Simulation summary

r²SCAN gives NbSn5 (Pmma) an Im ε_inter at ħω = 0.5 eV of 52, an Im ε_inter at ħω = 0.75 eV of 41, an Im ε_inter at ħω = 1 eV of 46, an Im ε_inter at ħω = 1.25 eV of 47, an Im ε_inter at ħω = 1.5 eV of 50 and an Im ε_inter at ħω = 2 eV of 41.
r²SCAN predicts that the zirconium niobium boride ZrNbB₂ (Amm2) has a volume-normalized absorption cross section of a small nanosphere in water (400–700 nm) of 13 μm²/μm³ and a volume-normalized absorption cross section of a small nanosphere in water (700–1350 nm) of 4.7 μm²/μm³.
r²SCAN gives intermetallic MgYNi₄ (F4̄3m) (remark: without LO-TO splitting) a highest phonon wavenumber at q = 0 (without LO–TO splitting) of 299 1/cm.
HSE06 predicts that ZnBr2 (I-42d) has a computed direct gap E_g,dir of 4.629 eV.